RbAg7B24O40 (P1)
functional: r2SCANh
unit-cell volume: 675.4 Å³
number of atoms in the cell: 72

tellurobismuthite (Bi$_2$Te$_3$)
functional: r2SCAN+rVV10
unit-cell volume (hexagonal axes, Z = 3): 524.4 Å³

Ag$_4$GeSe$_2$S$_2$ (P$\bar{4}$2$_1$m, No. 113)
functional: PBEsol
unit-cell volume: 377.8 Å³
number of atoms in the cell: 18

CoO (P42/mmc)
functional: r2SCAN+U
unit-cell volume (4 atoms): 46.72 Å³

Ta$_2$Mn$_3$Ir (R$\bar{3}$m, No. 166)
functional: r2SCAN
unit-cell volume (hexagonal axes, 18 atoms): 265.7 Å³

Lu$_2$CAt$_2$ (P$\bar{3}$m1, No. 164)
functional: HSE06+D3
unit-cell volume (Z = 1): 135.9 Å³

FeB$_2$ (Pnma, No. 62)
functional: r2SCAN+rVV10
unit-cell volume: 84.60 Å³
number of formula units Z: 4

SrPtP (P6$_3$/mmc, No. 194)
functional: r2SCAN
unit-cell volume: 132.0 Å³
number of atoms in the cell: 6

Co$_2$As (P4/nmm, No. 129)
functional: r2SCAN
unit-cell volume (Z = 2): 73.86 Å³

wurtzite LiBr (P6$_3$mc, No. 186)
functional: PBE
unit-cell volume (4 atoms): 103.7 Å³

Ti$_3$Nb$_2$Cr$_2$ (C2/m, No. 12)
functional: r2SCAN
unit-cell volume (Z = 2): 217.6 Å³
volume per atom: 15.54 Å³

SbInO3 (R3c)
functional: r2SCAN
remark: doubtful
unit-cell volume (hexagonal axes): 473.6 Å³
number of atoms in the cell: 30

Li$_2$V$_3$O$_7$ (R3, No. 146)
functional: r2SCAN+U
unit-cell volume (hexagonal axes, Z = 3): 361.8 Å³

Au$_3$Cu$_4$Si (P4/mmm, No. 123)
functional: r2SCAN
unit-cell volume (8 atoms): 112.6 Å³

Ag$_2$InGaTe$_4$ (Fmm2, No. 42)
functional: SevenNet-l3i5 (machine-learned potential)
unit-cell volume: 1071 Å³
number of formula units Z: 4

Mg$_2$SSe (P$\bar{4}$m2, No. 115)
functional: MACE-MPA-0 (machine-learned potential)
unit-cell volume (4 atoms): 101.2 Å³
volume per atom: 25.29 Å³